Simulation summary

AgSe6Br2 (P-1); r2SCAN+rVV10; volume 27 Å³ per atom
Sr3Ga8Al3 (#71); r²SCAN; volume 21 Å³ per atom